We ran AFQMC on cohesion (with the RPA's size correction) on RbCsSe3 (space group No. 36) and found that its AFQMC cohesive energy is 2.861 eV/atom and its relative correlation contribution to the cohesive energy is 48 %.
We ran r2SCAN on La2Cu3Ge (space group Fmmm) and found that its absorptive part of the interband relative permittivity at 3 eV is 9.0 and its absorptive part of the interband relative permittivity at 5 eV is 7.9.
We ran r²SCAN with spin–orbit coupling on electrons in ZnBaO2 (space group No. 63) and found that its maximum power factor per unit relaxation time (PF/τ) at 300 K is 2.5 ×10¹⁰ W/(m K² s), its maximum power factor per unit relaxation time (PF/τ) at 600 K is 7.0 ×10¹⁰ W/(m K² s) and its maximum power factor per unit relaxation time (PF/τ) at 900 K is 16 ×10¹⁰ W/(m K² s).
We ran r2SCAN on Ag5Au5Zn2 (space group C2/m) and found that its elastic constant C46 is 2.3 GPa.
When SnHgCuAgTe4 (space group No. 82) is calculated with SevenNet-0 (machine-learned potential) (remark: without LO-TO splitting), the ω_max(Γ) is 157 cm^-1.
We ran SevenNet-0 (machine-learned potential) on AgAu3La4 (space group No. 25) and found that its G_H is 9.14 GPa, its Hill-averaged Young's modulus is 26.03 GPa, its isotropic Poisson ratio (VRH) is 0.424, its polycrystalline longitudinal elastic wave velocity v_l is 2.749 km s⁻¹, its transverse elastic wave velocity in the polycrystal is 0.999 km s⁻¹ and its θ_D^el is 110.7 K.
When Sc3MgN (space group No. 221) is calculated with PBEsol, the density of states N(E) averaged over approximately E_F ± 0.2 eV is 1.160 states/eV per atom.
When holes in Sn2Ba (space group No. 164) is calculated with r²SCAN with spin–orbit coupling (remark: The undoped crystal's own electrons and holes change the coefficient by 10 μV/K or more up to 10¹⁹ per cm³ at 300 K, up to 10²⁰ at 600 K and up to 10²⁰ at 900 K, and the second set's often at heavier doping and lower temperature too. Those values, of which some even have their sign reversed, hang on the overlap, and on giving electrons and holes the same relaxation time. r2SCAN can close a real gap. HSE06 gives these bands no gap), the Seebeck coefficient at 900 K and a carrier concentration of 1e+18 cm⁻³ is -10 uV/K, the Seebeck coefficient at 900 K and a carrier concentration of 1e+19 cm⁻³ is -2 uV/K, the Seebeck coefficient at 900 K and a carrier concentration of 1e+20 cm⁻³ is 53 uV/K and the Seebeck coefficient at 900 K and a carrier concentration of 1e+21 cm⁻³ is 53 uV/K.
When a nitrogen atom occupying an oxygen lattice site (N(O)) in Bi7Ba10Sb3O30 (space group No. 2) (site 2i at 0.37 0.57 0.12, in the growth that favours it most) is calculated with r²SCAN with HSE06 band edges, the formation energy E_f of the defect with charge -1 for a Fermi level at the top of the valence band is 5.14 eV.
When a strontium atom occupying a potassium lattice site (Sr(K)) in AuK5P2 (space group No. 194) (site 4f at 1/3 2/3 0.05) is calculated with r²SCAN+rVV10 with HSE06 band edges, the (+/0) donor level above the valence band is 1.19 eV and the (+/0) donor level below the conduction band is 0.04 eV.
We ran r²SCAN+rVV10 shifted to the HSE06 gap on MgSmCsTe3 (space group No. 63) and found that its RI at 589 nm (along a) is 2.82, its index of refraction for b-polarized light (589 nm) is 2.53 and its refractive index n in the crystallographic c direction at λ = 589 nm is 2.70.
When ZnMn2Cr (space group No. 225) is calculated with r2SCAN, the mean atomic volume is 14.2 Å3/atom.
We ran r2SCAN on PtAu (space group P4/mmm) (1 + 1 superlattice) and found that its basal-plane ρ_e-ph at 300 K is 5.236 micro-ohm cm, its phonon contribution to the c-axis resistivity at 300 K is 5.424 micro-ohm cm, its dimensionless electron–phonon coupling λ_el-ph is 0.259 and its 300 K electron mean free path is 18.69 nm. In the lab, Au0.5Pt0.5 (alloy) shows a resistivity of 43.5 μΩ cm (quenched single-phase solid solution, approximate maximum near 50% Au).
We ran r²SCAN+U on IrNiBa2O6 (space group No. 225) and found that its average self-force constant of Ba is 115 N/m, its average self-force constant of Ni is 138 N/m, its average self-force constant of Ir is 715 N/m and its average self-force constant of O is 172 N/m.
We ran r²SCAN+D4 on ordered Mg0.4Cd0.2Hg0.4Te (space group No. 21) and found that its mean atomic volume is 34.3 Å3/atom.
We ran r²SCAN with HSE06 band edges on a native bromine interstitial (Br(i)) in La2NBr2F (space group No. 72) (in the growth that favours it most) and found that its defect formation energy with E_F halfway between the VBM and CBM is 4.08 eV.